| formula | symmetry | functional | result |
|---|---|---|---|
| monoclinic EuScGe2O7 | C2, No. 5 | r2SCAN | magnetisation μ_0M 0.48 T |
| tetragonal Rb4CuCd3F12 | I4/mmm, No. 139 | r2SCAN | magnetisation μ_0M 0.036 T |
| monoclinic MnV3(PO4)4 | Pm, No. 6 | r2SCAN | magnetisation μ_0M 0.42 T; spin polarization at the Fermi level 100 % |
| La6PtIn2 | P-62m | r2SCAN | magnetisation μ_0M 0.037 T; spin polarization at the Fermi level 16 % |